Q: What does r2SCAN give for orthorhombic Hf4SiN2 (Cmcm)?
A: The energy above hull is 85 meV/atom, the cohesive energy is 7.02 eV/atom, the states at Fermi level is 0.38 per eV per atom, the unenhanced Sommerfeld coefficient is 6.23 mJ/(mol K²), the density is 12.45 g/cm³ and the formation energy with spin-orbit coupling is -1.355 eV/atom.

Q: What does PBEsol+DMFT give for TaNb2HfC4 (P3m1)?
A: The electronic heat capacity coefficient γ is 9.816 mJ/(mol K²).

Q: What does r2SCAN give for tetragonal LaScSn6 (P4/mmm)?
A: The energy above hull is 69 meV/atom, the cohesive energy is 3.83 eV/atom, the states at Fermi level is 0.59 per eV per atom, the unenhanced Sommerfeld coefficient is 11.04 mJ/(mol K²), the density is 7.16 g/cm³ and the formation energy with spin-orbit coupling is -0.388 eV/atom.

Q: What does r2SCAN+rVV10 give for monoclinic Zr2VTe6 (C2/m)?
A: The energy above hull is 57 meV/atom, the cohesive energy is 4.38 eV/atom, the states at Fermi level is 0.33 per eV per atom, the unenhanced Sommerfeld coefficient is 7.02 mJ/(mol K²), the density is 6.29 g/cm³ and the formation energy with spin-orbit coupling is -0.829 eV/atom.

Task: estimate the PBEsol+DMFT result for tetragonal Co4Zn (I4/m).
Answer: electronic heat capacity coefficient γ 70.60 mJ/(mol K²)

Q: What does PBEsol+DMFT give for trigonal ZrTi5O3 (P31m)?
A: The electronic heat capacity coefficient γ is 8.649 mJ/(mol K²).

Task: estimate the r2SCAN result for tetragonal MgCd2S3 (I-4m2).
Answer: lowest optical phonon at the zone centre (negative if imaginary) 51.61 cm⁻¹, mean linear thermal expansion coefficient at 300 K 4.204 10⁻⁶/K, mean Grüneisen parameter at 300 K 0.497, heat capacity at constant pressure at 300 K 136.50 J/(mol K) and entropy at 298.15 K 194.52 J/(mol K)

Task: estimate the r2SCAN result for monoclinic NpPS (Cm).
Answer: energy above hull 17 meV/atom, cohesive energy 5.19 eV/atom, states at Fermi level 0.17 per eV per atom, unenhanced Sommerfeld coefficient 1.17 mJ/(mol K²), density 8.07 g/cm³ and formation energy with spin-orbit coupling -1.570 eV/atom

Task: estimate the r2SCAN result for hexagonal YPd3Zn2 (P6/mmm).
Answer: energy above hull 62 meV/atom, cohesive energy 3.91 eV/atom, states at Fermi level 0.42 per eV per atom, unenhanced Sommerfeld coefficient 5.94 mJ/(mol K²) and density 8.64 g/cm³

Q: What does PBEsol+DMFT give for tetragonal MgFe2SiP (I4mm)?
A: The electronic heat capacity coefficient γ is 14.200 mJ/(mol K²).

Q: What does r2SCAN give for orthorhombic BaCo2Sn8 (Cccm)?
A: The energy above hull is 37 meV/atom, the cohesive energy is 3.57 eV/atom, the states at Fermi level is 0.43 per eV per atom, the unenhanced Sommerfeld coefficient is 11.2 mJ/(mol K²), the density is 7.35 g/cm³ and the formation energy with spin-orbit coupling is -0.152 eV/atom.

Task: estimate the r2SCAN result for orthorhombic Ca3Tl2Pb (Cmmm).
Answer: energy above hull 4 meV/atom, cohesive energy 2.78 eV/atom, states at Fermi level 0.43 per eV per atom, unenhanced Sommerfeld coefficient 6.12 mJ/(mol K²), density 6.99 g/cm³ and formation energy with spin-orbit coupling -0.616 eV/atom

Task: estimate the r2SCAN result for trigonal AgRuF6 (P-31c).
Answer: vibrational entropy (50 K) 43.2 J/(mol K), vibrational entropy (100 K) 93.6 J/(mol K), vibrational entropy (200 K) 176.8 J/(mol K), vibrational entropy (298 K) 238.4 J/(mol K), vibrational entropy (600 K) 364.0 J/(mol K) and vibrational entropy (1000 K) 462.4 J/(mol K)

Q: What does PET-OMAD-S (machine-learned potential) give for monoclinic Cu2InAlO4 (C2/m)?
A: The lowest optical phonon at the zone centre (negative if imaginary) is 96.96 cm⁻¹, the mean linear thermal expansion coefficient at 300 K is 6.136 10⁻⁶/K, the mean Grüneisen parameter at 300 K is 0.977, the heat capacity at constant pressure at 300 K is 154.80 J/(mol K) and the entropy at 298.15 K is 168.80 J/(mol K).

Task: estimate the r2SCAN+rVV10 result for titanium zirconium oxide glass (Zr/(Ti+Zr) = 0.35) (remark: a learned potential made the glass).
Answer: vibrational entropy at 300 K 2.12 k_B per atom and zero-point energy 72.6 meV/atom

Q: What does r2SCAN+rVV10 give for amorphous Zr53Hf47 oxide (remark: a learned potential made the glass)?
A: The vibrational entropy at 300 K is 2.35 k_B per atom and the zero-point energy is 67.9 meV/atom.

Task: estimate the PBEsol+DMFT result for orthorhombic MoPd4Ag (Pmmm).
Answer: electronic heat capacity coefficient γ 8.922 mJ/(mol K²)

Q: What does r2SCAN give for orthorhombic Ba6Ag2In (Immm)?
A: The energy above hull is 12 meV/atom, the cohesive energy is 2.52 eV/atom, the states at Fermi level is 0.75 per eV per atom, the unenhanced Sommerfeld coefficient is 15.93 mJ/(mol K²) and the density is 4.79 g/cm³.

Q: What does r2SCAN give for α-iron tetraphosphide (FeP4) (P21/c)?
A: The isochoric heat capacity (50 K) is 5.0 J/(mol K), the isochoric heat capacity (100 K) is 30.5 J/(mol K), the isochoric heat capacity (200 K) is 77.5 J/(mol K), the isochoric heat capacity (298 K) is 99.0 J/(mol K), the isochoric heat capacity (600 K) is 117.5 J/(mol K) and the isochoric heat capacity (1000 K) is 122.0 J/(mol K).

Task: estimate the r2SCAN result for tetragonal ZrPd5Sb (P4/mmm).
Answer: energy above hull 29 meV/atom, cohesive energy 4.75 eV/atom, states at Fermi level 0.29 per eV per atom, unenhanced Sommerfeld coefficient 4.76 mJ/(mol K²), density 10.1 g/cm³ and formation energy with spin-orbit coupling -0.640 eV/atom

Q: What does PBEsol give for trigonal PtCuSb2 (P-3m1)?
A: The lowest optical phonon at the zone centre (negative if imaginary) is 74.98 cm⁻¹, the mean linear thermal expansion coefficient at 300 K is 12.41 10⁻⁶/K, the thermal expansion coefficient across the c axis at 300 K is 15.09 10⁻⁶/K, the thermal expansion coefficient along the c axis at 300 K is 7.060 10⁻⁶/K, the mean Grüneisen parameter at 300 K is 1.984 and the heat capacity at constant pressure at 300 K is 100.00 J/(mol K).

Task: estimate the r2SCAN result for tetragonal Zr5Pt (P4/mmm).
Answer: energy above hull 73 meV/atom, cohesive energy 6.04 eV/atom, states at Fermi level 1.09 per eV per atom, unenhanced Sommerfeld coefficient 15.42 mJ/(mol K²), density 8.32 g/cm³ and formation energy with spin-orbit coupling -0.341 eV/atom

Task: estimate the r2SCAN result for monoclinic Ca2Cu2Zn3 (C2/m).
Answer: energy above hull 13 meV/atom, cohesive energy 2.57 eV/atom, states at Fermi level 0.45 per eV per atom, unenhanced Sommerfeld coefficient 7.42 mJ/(mol K²) and density 5.07 g/cm³

Task: estimate the a learned potential, harmonic, at constant volume, on a structure that the potential relaxed and DFT didn't result for GaVO4 (C2/m).
Answer: harmonic heat capacity at 298 K by a learned potential 108.0 J/(mol K)

Task: estimate the r2SCAN result for non-crystalline Fe–Sc–B (68 at.% Fe, 7 at.% Sc and 25 at.% B) (remark: a learned potential made the glass).
Answer: vibrational entropy at 300 K 2.87 k_B per atom and zero-point energy 52.0 meV/atom

Task: estimate the r2SCAN+U result for rhombohedral Sc3VO6 (R-3).
Answer: volume at 300 K 11.62 Å³/atom, density at 300 K 4.03 g/cm³, static bulk modulus 188 GPa, bulk modulus at 0 K 184 GPa, bulk modulus at 300 K 181 GPa and heat capacity at constant pressure at 300 K 192 J/(mol K)

Q: What does r2SCAN+rVV10 give for amorphous Ge41Te59 (remark: a learned potential made the glass)?
A: The vibrational entropy at 300 K is 5.58 k_B per atom and the zero-point energy is 20.4 meV/atom.

Q: What does r2SCAN+rVV10 give for rhombohedral CdIn4As4Se (R3m)?
A: The vibrational entropy (50 K) is 71 J/(mol K), the vibrational entropy (100 K) is 165 J/(mol K), the vibrational entropy (200 K) is 305 J/(mol K), the vibrational entropy (298 K) is 398 J/(mol K), the vibrational entropy (600 K) is 568 J/(mol K) and the vibrational entropy (1000 K) is 694 J/(mol K).

Q: What does r2SCAN give for K2SO3 (P-3m1)?
A: The vibrational entropy (50 K) is 25.2 J/(mol K), the vibrational entropy (100 K) is 68.4 J/(mol K), the vibrational entropy (200 K) is 132.0 J/(mol K), the vibrational entropy (298 K) is 175.8 J/(mol K), the vibrational entropy (600 K) is 265.2 J/(mol K) and the vibrational entropy (1000 K) is 337.2 J/(mol K).

Task: estimate the r2SCAN+U+rVV10 result for rhombohedral LiCr3Cl8 (R-3m).
Answer: energy above hull 25 meV/atom, states at Fermi level 0.76 per eV per atom, unenhanced Sommerfeld coefficient 21.5 mJ/(mol K²) and density 2.91 g/cm³

Task: estimate the r2SCAN result for monoclinic CuAg5Ga4 (C2/m).
Answer: energy above hull 115 meV/atom, cohesive energy 2.88 eV/atom, states at Fermi level 0.27 per eV per atom, unenhanced Sommerfeld coefficient 6.4 mJ/(mol K²) and density 8.68 g/cm³

Q: What does PBEsol+DMFT give for the (001) surface of monoclinic IrNiO4 (P2/c) (7.5 Å film)?
A: The electronic heat capacity coefficient γ is 27.066 mJ/(mol K²).